Simulation summary

| Compound | Symmetry | Case | measured | Functional | Result |
|---|---|---|---|---|---|
| U2Ir3Si5 | Ibam | - | - | r2SCAN meta-GGA | energy above hull 0.0 meV/atom; cohesive energy 6.42 eV/atom; states at Fermi level 0.53 per eV per atom; unenhanced Sommerfeld coefficient 12.4 mJ/(mol K²); density 11.81 g/cm³; formation energy with spin-orbit coupling -0.859 eV/atom |
| Zn₃MnF₈ | Cm | - | - | r²SCAN+U | isochoric heat capacity (50 K) 62 J/(mol K); isochoric heat capacity (100 K) 143 J/(mol K); isochoric heat capacity (200 K) 228 J/(mol K); isochoric heat capacity (298 K) 260 J/(mol K); isochoric heat capacity (600 K) 288 J/(mol K); isochoric heat capacity (1000 K) 295 J/(mol K) |
| BiZrS₂ | R3̄m | - | - | r2SCAN meta-GGA | energy above hull 122 meV/atom; cohesive energy 4.69 eV/atom; states at Fermi level 0.48 per eV per atom; unenhanced Sommerfeld coefficient 4.52 mJ/(mol K²); density 6.18 g/cm³; formation energy with spin-orbit coupling -1.238 eV/atom |
| GdCoSi | P4/nmm | - | - | PBEsol+DMFT | electronic heat capacity coefficient γ 9.156 mJ/(mol K²) |
| TiNi₆Al₆ | Immm | - | - | r2SCAN meta-GGA | energy above hull 95 meV/atom; cohesive energy 4.73 eV/atom; states at Fermi level 0.51 per eV per atom; unenhanced Sommerfeld coefficient 15.6 mJ/(mol K²); density 5.65 g/cm³ |
| La₃CuN₃ | P4/mmm | - | - | r2SCAN meta-GGA | energy above hull 28 meV/atom; cohesive energy 5.58 eV/atom; states at Fermi level 0.20 per eV per atom; unenhanced Sommerfeld coefficient 3.29 mJ/(mol K²); density 6.99 g/cm³ |
| Sr₂Cu₃O₅ | Cmmm | biaxial ε_∥ = +1%, (010) plane | - | PBEsol+DMFT | electronic heat capacity coefficient γ 11.29 mJ/(mol K²) |
| CrW₂Se₂S₄ | R3m | - | - | r²SCAN+rVV10 | vibrational entropy (50 K) 17.1 J/(mol K); vibrational entropy (100 K) 60.3 J/(mol K); vibrational entropy (200 K) 152.1 J/(mol K); vibrational entropy (298 K) 225.0 J/(mol K); vibrational entropy (600 K) 370.8 J/(mol K); vibrational entropy (1000 K) 482.4 J/(mol K) |
| La₆BiAs₂Se₃ | C2/m | - | - | r²SCAN+rVV10 | energy above hull 26 meV/atom; cohesive energy 5.49 eV/atom; states at Fermi level 0.40 per eV per atom; unenhanced Sommerfeld coefficient 11.2 mJ/(mol K²); density 6.61 g/cm³; formation energy with spin-orbit coupling -1.979 eV/atom |
| Nb4V2C3S3 | C2/c | - | - | r2SCAN meta-GGA | energy above hull 89 meV/atom; cohesive energy 6.47 eV/atom; states at Fermi level 0.39 per eV per atom; unenhanced Sommerfeld coefficient 11.2 mJ/(mol K²); density 6.39 g/cm³ |
| NiPdCuAl | I4̄m2 | - | - | r2SCAN meta-GGA | energy above hull 40 meV/atom; cohesive energy 4.53 eV/atom; states at Fermi level 0.26 per eV per atom; unenhanced Sommerfeld coefficient 2.48 mJ/(mol K²); density 8.50 g/cm³ |
| Mn₁₁Pd₂₁ | P4/mmm | - | - | r2SCAN meta-GGA | isochoric heat capacity (50 K) 243 J/(mol K); isochoric heat capacity (100 K) 547 J/(mol K); isochoric heat capacity (200 K) 720 J/(mol K); isochoric heat capacity (298 K) 762 J/(mol K); isochoric heat capacity (600 K) 790 J/(mol K); isochoric heat capacity (1000 K) 794 J/(mol K) |
| Ni₂Rh₅Pt | I4/mmm | - | - | r2SCAN meta-GGA | energy above hull 34 meV/atom; cohesive energy 5.28 eV/atom; states at Fermi level 0.97 per eV per atom; unenhanced Sommerfeld coefficient 18.24 mJ/(mol K²); density 12.87 g/cm³; formation energy with spin-orbit coupling -0.006 eV/atom |
| Cu₃AgBr₂Cl₆ | Cm | - | - | PBEsol+DMFT | electronic heat capacity coefficient γ 17.44 mJ/(mol K²) |
| spinel CdRh₂O₄ | - | - | - | r2SCAN meta-GGA | vibrational entropy (50 K) 8.4 J/(mol K); vibrational entropy (100 K) 31.5 J/(mol K); vibrational entropy (200 K) 81.2 J/(mol K); vibrational entropy (298 K) 127.4 J/(mol K); vibrational entropy (600 K) 231.0 J/(mol K); vibrational entropy (1000 K) 315.7 J/(mol K) |
| LiMn₃Se₂S₄ | P3̄m1 | - | - | r²SCAN+rVV10 | energy above hull 28 meV/atom; cohesive energy 3.86 eV/atom; states at Fermi level 0.33 per eV per atom; unenhanced Sommerfeld coefficient 7.7 mJ/(mol K²); density 4.22 g/cm³ |
| SrCuPuO₅ | C2/c | - | - | r2SCAN meta-GGA | energy above hull 132 meV/atom; cohesive energy 5.22 eV/atom; states at Fermi level 0.06 per eV per atom; unenhanced Sommerfeld coefficient 1.20 mJ/(mol K²); density 6.60 g/cm³; formation energy with spin-orbit coupling -2.393 eV/atom |
| MnCoAl₂ | P4/mmm | - | - | PBEsol+DMFT | electronic heat capacity coefficient γ 33.004 mJ/(mol K²) |
| W₂Nb | Cmcm | - | - | PBEsol+DMFT | electronic heat capacity coefficient γ 2.988 mJ/(mol K²) |
| V₃MoRh₄ | Pmma | - | - | r2SCAN meta-GGA | energy above hull 51 meV/atom; cohesive energy 5.51 eV/atom; states at Fermi level 0.91 per eV per atom; unenhanced Sommerfeld coefficient 17.12 mJ/(mol K²); density 9.95 g/cm³ |
| SrSO₄ | P6₄22 | - | SrSO4 (celestite, Pnma): heat capacity = 100 J/(mol K) | r2SCAN meta-GGA | isochoric heat capacity (50 K) 24.6 J/(mol K); isochoric heat capacity (100 K) 53.4 J/(mol K); isochoric heat capacity (200 K) 81.6 J/(mol K); isochoric heat capacity (298 K) 100.2 J/(mol K); isochoric heat capacity (600 K) 129.0 J/(mol K); isochoric heat capacity (1000 K) 141.0 J/(mol K) |
| Ba₄CaMn₂MoO₁₂ | R3m | - | - | r²SCAN+U | vibrational entropy (50 K) 52 J/(mol K); vibrational entropy (100 K) 152 J/(mol K); vibrational entropy (200 K) 334 J/(mol K); vibrational entropy (298 K) 480 J/(mol K); vibrational entropy (600 K) 786 J/(mol K); vibrational entropy (1000 K) 1030 J/(mol K) |
| Zr₃SiO₈ | I4̄2m | - | - | r²SCAN, harmonic | ratio of the lowest phonon gap's upper edge to its lower (1 if there is no gap) by r2SCAN 1.03; zero-point energy by r2SCAN 78.6 meV per atom; vibrational entropy at 298 K by r2SCAN 191 J/(mol K) |
| InCr(BF₄)F₂ | P1 | - | - | r²SCAN+U | vibrational entropy (50 K) 47.7 J/(mol K); vibrational entropy (100 K) 106.2 J/(mol K); vibrational entropy (200 K) 193.5 J/(mol K); vibrational entropy (298 K) 258.3 J/(mol K); vibrational entropy (600 K) 391.5 J/(mol K); vibrational entropy (1000 K) 499.5 J/(mol K) |
| Er2Sn2O7 | Fd-3m | - | - | r2SCAN meta-GGA | vibrational entropy (50 K) 18 J/(mol K); vibrational entropy (100 K) 62 J/(mol K); vibrational entropy (200 K) 153 J/(mol K); vibrational entropy (298 K) 230 J/(mol K); vibrational entropy (600 K) 396 J/(mol K); vibrational entropy (1000 K) 529 J/(mol K) |
| Mg₆Rh₅Cu | Immm | - | - | r2SCAN meta-GGA | energy above hull 0.0 meV/atom; cohesive energy 3.89 eV/atom; states at Fermi level 0.39 per eV per atom; unenhanced Sommerfeld coefficient 11.0 mJ/(mol K²); density 6.79 g/cm³ |
| La3InGa3 | C2/m | - | - | r2SCAN meta-GGA | energy above hull 45 meV/atom; cohesive energy 3.94 eV/atom; states at Fermi level 0.55 per eV per atom; unenhanced Sommerfeld coefficient 9.03 mJ/(mol K²); density 6.51 g/cm³ |
| Sc₂NiP | Amm2 | - | - | PBEsol+DMFT | electronic heat capacity coefficient γ 5.816 mJ/(mol K²) |
| Sr₃ScInSb₄ | Pmn2₁ | - | - | PET-MAD, harmonic, on a structure that the potential relaxed and DFT didn't | ratio of the lowest phonon gap's upper edge to its lower (1 if there is no gap) by a learned potential 1.17; zero-point energy by a learned potential 21.0 meV per atom; vibrational entropy at 298 K by a learned potential 389.7 J/(mol K) |
| schafarzikite-type NiSb₂O₄ | - | - | - | a learned potential, harmonic, at constant volume, without any electrons' part, on a structure that the potential relaxed and DFT didn't | harmonic heat capacity at 298 K by a learned potential 136.5 J/(mol K) |
| MgZr2Zn2 | P4/mbm | - | - | r2SCAN meta-GGA | energy above hull 27 meV/atom; cohesive energy 3.44 eV/atom; states at Fermi level 0.56 per eV per atom; unenhanced Sommerfeld coefficient 6.60 mJ/(mol K²); density 5.84 g/cm³ |
| Ti₂TaAl₅ | I4/mmm | - | - | DFT (PBEsol) | lowest optical phonon at the zone centre (negative if imaginary) 132.3 cm⁻¹; mean linear thermal expansion coefficient at 300 K 9.629 10⁻⁶/K; mean Grüneisen parameter at 300 K 1.552; heat capacity at constant pressure at 300 K 182.64 J/(mol K); entropy at 298.15 K 197.60 J/(mol K) |